First-principles data

Crystal; Space group; Theory; Result
LiAgGa₂S₄; #121; PET-OMAD-S+D3(BJ) (machine-learned potential); "unit cell volume 311.1 Å³; number of atoms in the cell 16"
strontium stannate; #148; MACE-MPA-0 (machine-learned potential); unit cell volume (hexagonal axes, 30 atoms) 457.3 Å³
Ca2Ir3Ge5; Ibam; r2SCAN; unit cell volume (40 atoms) 724.0 Å³
orthorhombic platinum monogermanide; -; r2SCAN; unit cell volume (Z = 4) 131.4 Å³
SrCaFeNbO₆; #216; PET-OMat-S (machine-learned potential); "unit cell volume 492.6 Å³; number of atoms in the cell 40"
InGaMgO₄; #160; PBEsol+D3; "unit cell volume (hexagonal axes, 21 atoms) 246.9 Å³; volume per atom 11.76 Å³"
MgZnSe₂; #115; LDA; "unit cell volume 93.41 Å³; number of formula units Z 1; volume per atom 23.35 Å³"
AgIn₅S₈; #166; r2SCAN+rVV10; "unit cell volume (hexagonal axes) 955.9 Å³; number of atoms in the cell 42; volume per atom 22.76 Å³"
CoWSb2; P63/mmc; HSE06; unit cell volume (Z = 2) 143.6 Å³
LiCaGa; P-6m2; AM05; "unit cell volume 205.0 Å³; number of formula units Z 3"
La₃Au; #123; PBEsol; "unit cell volume 118.0 Å³; number of atoms in the cell 4"
KAuSe; #63; r2SCAN+rVV10; "unit cell volume 342.4 Å³; number of atoms in the cell 12"
K2SnH6; P-3m1; PBEsol; "unit cell volume 124.1 Å³; number of atoms in the cell 9"
CaRhSi; #129; HSE06; unit cell volume (Z = 2) 118.6 Å³
sodium niobate; #160; PET-MAD-S 1.6 (machine-learned potential); "unit cell volume (hexagonal axes) 186.6 Å³; number of atoms in the cell 15"
CuInAl; #216; PBE; "unit cell volume (Z = 4) 226.5 Å³; volume per atom 18.87 Å³"
C₂Cl₄N₃P; #63; rVV10; "unit cell volume 760.4 Å³; number of atoms in the cell 40; volume per atom 19.01 Å³"
CsBrF2; R-3m; vdW-DF-cx; "unit cell volume (hexagonal axes, Z = 3) 375.5 Å³; volume per atom 31.29 Å³"
KTlIn2TeSe3; C2; r2SCAN+rVV10; "unit cell volume 468.5 Å³; number of atoms in the cell 16"
SnSi₂CGe₂; #44; PBE; "unit cell volume (Z = 2) 237.5 Å³; volume per atom 19.79 Å³"
Li3SbO4; P2/c; SevenNet-l3i5 (machine-learned potential); unit cell volume (16 atoms) 157.7 Å³
Ag; P6/mmm; r2SCAN; "unit cell volume 52.98 Å³; number of atoms in the cell 3"
La4Ti3O12; R32; r2SCANh; unit cell volume (hexagonal axes, Z = 6) 1407 Å³
LiMnBr3; R3c; r2SCAN+U+rVV10; "unit cell volume (hexagonal axes, Z = 6) 721.2 Å³; volume per atom 24.04 Å³"